r²SCAN+rVV10 gives tetragonal BaCaAs [I4/mmm] an EFG Vzz (Ba) of -0.88 ×10²¹ V/m², a quadrupole asymmetry parameter for barium of 0.00, an absolute value of eQV_zz/h at the barium nucleus of 5.01 MHz, a highest pure quadrupole resonance frequency of barium of 2.50 MHz, an EFG Vzz (Ca) of 0.49 ×10²¹ V/m² and a quadrupole asymmetry parameter for calcium of 0.68.